Nb3TaS8 (R3m) was studied in rVV10, where its unit cell volume (hexagonal axes, 36 atoms) equals 721.7 Å³ and its volume per atom equals 20.05 Å³.

Within GGA-PBEsol, SnSr2S4 (P21/m) is found to have a cell volume (Z = 2) of 365.6 Å³ and a volume per atom of 26.11 Å³.

FeSrO2Cl (C2/m) was studied in GGA-PBEsol (remark: not the ground state), where its conventional cell volume equals 345.2 Å³, its number of atoms in the cell equals 20 and its volume per atom equals 17.26 Å³.

Within r2SCAN+rVV10, InBi3Te6 (C2/m) is found to have a volume of the unit cell of 1366 Å³ and a number of atoms in the cell of 40.

WHfN2 (P-6) was studied in GGA-PBE, where its conventional cell volume equals 140.9 Å³ and its number of formula units Z equals 3.

Within PET-OMat-S (machine-learned potential), Co4MoTa (P-3m1) is found to have a unit cell volume (Z = 2) of 148.1 Å³.

CdNi4Yb (F-43m) was studied in SevenNet-0 (machine-learned potential), where its cell volume equals 335.6 Å³ and its number of formula units Z equals 4.

Within r2SCAN+rVV10, CrCsBr2Cl (P4/mmm) is found to have a unit cell volume of 140.2 Å³ and a number of atoms in the cell of 5.

Within GGA-PBEsol, Mg2CdZnS4 (C2/m) is found to have a cell volume of 282.3 Å³ and a number of formula units Z of 2.

Within SevenNet-l3i5+D3(BJ) (machine-learned potential), SbScSe2Te (R3m) is found to have a unit cell volume (hexagonal axes, Z = 3) of 395.7 Å³.

Within GGA-PBE, InAuCoZr (P4mm) is found to have a volume of the unit cell (Z = 1) of 72.68 Å³.

Within GGA-PBEsol, K2TeOF4 (Cmcm) is found to have a cell volume V (32 atoms) of 546.7 Å³.